tetragonal AlP in P42/mnm, no. 136 by PBEsol -> conventional cell volume (8 atoms) 171.6 Å³
orthorhombic YMnCo in Imma, no. 74 by r2SCAN -> volume of the unit cell (Z = 4) 204.6 Å³
orthorhombic Ho6Cu2In in Immm, no. 71 by r2SCAN -> conventional cell volume 922.7 Å³, number of formula units Z 4
CaAuInGa in Cmc21 by PET-OMat-S (machine-learned potential) -> unit cell volume 359.0 Å³, number of formula units Z 4
monoclinic Pt10NiPd in Cm, no. 8 by HSE06 (remark: doubtful) -> unit cell volume (Z = 2) 362.8 Å³
trigonal TaMoW2Co8 in P3m1, no. 156 by PBEsol -> conventional cell volume (Z = 1) 141.0 Å³
AlBNSb in P-6m2 by LDA -> unit cell volume 76.15 Å³, number of formula units Z 1
monoclinic AgCNS by LDA -> conventional cell volume 518.4 Å³, number of formula units Z 8
trigonal CaRhO6Cl in P312, no. 149 by LAK -> unit cell volume (9 atoms) 105.9 Å³
trigonal MgSnBr6 in P312, no. 149 by r²SCAN+D3(BJ) -> unit-cell volume (Z = 1) 222.0 Å³
hexagonal Mg3PtAl3Ge2 in P-62m, no. 189 by HISS -> conventional cell volume 156.6 Å³, number of formula units Z 1, volume per atom 17.40 Å³
rhombohedral Ag5Sn in R32, no. 155 by PBEsol -> unit-cell volume (hexagonal axes, 18 atoms) 316.5 Å³, volume per atom 17.58 Å³
tetragonal AgIn4AlSe8 in P-42m, no. 111 by MACE-MPA-0+D3(BJ) (machine-learned potential) -> volume of the unit cell (Z = 1) 386.2 Å³, volume per atom 27.59 Å³
orthorhombic Ba4SeTe3 in Cmmm, no. 65 by LAK -> unit-cell volume 699.3 Å³, number of formula units Z 2, volume per atom 43.71 Å³
Mn2Co3Zn in P-3m1 by MACE-MPA-0 (machine-learned potential) -> unit-cell volume (Z = 2) 141.7 Å³
orthorhombic Cu3Ni in Pmm2, no. 25 by MS-PBEl -> conventional cell volume 44.58 Å³, number of formula units Z 1
monoclinic Pt3Al4 in C2/m, no. 12 by PBEsol -> unit cell volume 236.8 Å³, number of atoms in the cell 14
Heusler Fe2TiSi by PBEsol -> unit cell volume (Z = 4) 178.1 Å³
EuI3 in Cmcm by r²SCAN+rVV10 -> unit cell volume 604.6 Å³, number of formula units Z 4, volume per atom 37.79 Å³
orthorhombic Ta3Ru3AgAl in Pmm2, no. 25 by PET-MAD-S 1.6 (machine-learned potential) -> volume of the conventional unit cell 126.0 Å³, number of formula units Z 1, volume per atom 15.75 Å³
tetragonal Hf4GeSi in P4/mcc, no. 124 by r2SCAN -> conventional cell volume 226.4 Å³, number of formula units Z 2, volume per atom 18.87 Å³
tetragonal CsSr2LaNi8P8 in P4/nmm, no. 129 by PBEsol -> conventional cell volume 678.0 Å³, number of atoms in the cell 40, volume per atom 16.95 Å³
MgTiRhTl in F-43m by LAK -> unit cell volume (Z = 4) 283.0 Å³, volume per atom 17.69 Å³
tetragonal ordered Zr0.5Ti0.5S2 in P-4m2, no. 115 by PBE -> unit cell volume (6 atoms) 117.6 Å³
tetragonal Zr2ZnIn in I4/mmm, no. 139 by HSE06 -> unit cell volume (Z = 2) 162.2 Å³
cubic Ti3Pt in Pm-3n, no. 223 by r2SCAN -> volume of the unit cell 127.6 Å³, number of formula units Z 2
B2NSb in R3m by PBE -> unit cell volume (hexagonal axes, 12 atoms) 147.6 Å³, volume per atom 12.30 Å³
zinc-blende BeS by AFQMC -> unit-cell volume 114.6 Å³, number of formula units Z 4
trigonal In2AlN2Sb in P3m1, no. 156 by PBEsol -> cell volume V 109.5 Å³, number of atoms in the cell 6, volume per atom 18.26 Å³
cubic Ta3PtN in Pm-3m, no. 221 by rVV10 -> cell volume V (Z = 1) 77.18 Å³
alpha-PbO2-type SnO2 in Pbcn, no. 60 by r2SCAN -> conventional cell volume (12 atoms) 142.3 Å³
tetragonal CaMg2Cu4 in I4/mmm, no. 139 by PET-OMat-S (machine-learned potential) -> unit cell volume (Z = 2) 240.6 Å³